First-principles data

Compound  Symmetry  Functional  Result
CoCrSe3  #36  r2SCAN  unit cell volume 368.4 Å³; number of atoms in the cell 20
K3SbSm2Te6  #12  r2SCAN+rVV10  unit cell volume (24 atoms) 859.2 Å³
Ti3Pd4Si4  Immm  MACE-MPA-0 (machine-learned potential)  unit cell volume (22 atoms) 331.9 Å³; volume per atom 15.09 Å³
SiGeC2  P-4m2  GFN1-xTB (tight binding)  unit cell volume 47.07 Å³; number of atoms in the cell 4
PdSSe  #29  PBEsol  unit cell volume (Z = 4) 241.6 Å³
TiIrCdAl  F-43m  PET-MAD-S 1.6 (machine-learned potential)  unit cell volume 252.6 Å³; number of formula units Z 4
Cd5S4Se  #160  PBEsol  unit cell volume (hexagonal axes) 760.6 Å³; number of formula units Z 3
C2NbSc  #166  PET-OMat-S (machine-learned potential)  unit cell volume (hexagonal axes, 12 atoms) 142.7 Å³
Cu4Ni4Pd  #139  EAM (force field)  unit cell volume 211.6 Å³; number of formula units Z 2
tellurium (Te)  #152  r2SCAN  unit cell volume 109.3 Å³; number of atoms in the cell 3
Fe6GaGeIn3MnO18  #34  r2SCAN+U  unit cell volume 673.2 Å³; number of atoms in the cell 60
AlN4Sc3  #47  r2SCAN  unit cell volume 85.40 Å³; number of formula units Z 1
AlSi3N5  R3m  r2SCAN  unit cell volume (hexagonal axes) 264.1 Å³; number of atoms in the cell 27
K3Au4Te4  Pbam  r2SCAN  unit cell volume 688.6 Å³; number of atoms in the cell 22
La3Si3Y2  #193  r2SCAN  unit cell volume (Z = 2) 445.4 Å³
Mo3N2W  #44  r2SCAN  unit cell volume 145.7 Å³; number of atoms in the cell 12